FrBi(SeO4)2 (R-3, #148) by r2SCAN shifted to the HSE06 gap -> refractive index perpendicular to the c axis at 589 nm 1.81, refractive index along the c axis at 589 nm 1.82
K2ZnSi (Cmcm, #63) by r2SCAN shifted to the HSE06 gap -> a-axis refractive index at 589 nm 3.04, refractive index nb at 589 nm 4.53, refractive index along the c axis at 589 nm 4.95
CoGeOSe (Pca21, #29) by r2SCAN shifted to the HSE06 gap -> a-axis refractive index at 589 nm 3.18, refractive index nb at 589 nm 2.86, refractive index along the c axis at 589 nm 3.24
YAgMgTe3 (P21/m) by r2SCAN+rVV10 shifted to the HSE06 gap -> refractive index nb at 589 nm 3.76, refractive index at 589 nm in a direction 36° from the a axis 3.79, refractive index at 22° from [001] at a wavelength of 589 nm 3.90